Computed values

We ran r²SCAN on Ir5 Nb4 Ta1 (space group P4/mmm) and found that its quadrupole asymmetry parameter for tantalum is 0.00.
We ran r²SCAN on Fe1 Mn1 V1 (space group P3m1) and found that its bulk elastic modulus is 117 GPa.
When As1 Cu1 Hf1 Si1 (space group P4/nmm) is calculated with r²SCAN, the calculated density is 9.03 g/cm^3, the energy relative to competing phases is 12 meV atom⁻¹, the crystal binding energy relative to isolated atoms is 5.04 eV/atom and the density of states at the Fermi level is 0.15 per eV per atom.
We ran r²SCAN on ZrGe₂ (zirconium digermanide) (space group Cmcm) (temperature: 600 K) (remark: metallic, and in good metals electrons carry most of the heat; by r2SCAN, their part is 27 W/(m K) at 300 K; the lattice part leaves out scattering by electrons, so may be too high) and found that its lattice thermal conductivity along the a axis is 8.2 W/(m·K), its κ_lat (b axis) is 3.3 W/(m·K) and its κL along c is 9.2 W/(m·K).